Simulation summary

| Formula | Symmetry | Case | Theory | Theoretical band gap E<sub>g</sub> [eV] |
|---|---|---|---|---|
| BeSe<sub>0.369</sub>S<sub>0.631</sub> | F-43m | random-alloy phase | DFT-HSE06 | 3.7 |
| PdHg<sub>2</sub>F<sub>4</sub> | Immm | - | r2SCAN+rVV10 | 1.6 |
| YbK<sub>6</sub>Br<sub>8</sub> | Fm-3m | - | DFT-HSE06 | 2.8 |
| Bi<sub>4</sub>GaIn<sub>3</sub> | P-4m2 | - | DFT-HSE06 | 0.0 |
| Si<sub>4</sub>C<sub>3</sub>Sn | Cm | - | SCAN+rVV10 | 0.0 |
| Li6VCl8 | Fm-3m | - | DFT-HSE06 | 4.5 |
| Cs2LiPa2Se6 | C2/m | - | DFT-HSE06 | 1.0 |
| In<sub>4</sub>Pd<sub>4</sub>Sr<sub>3</sub> | I-43m | - | DFT-r2SCAN | 0.0 |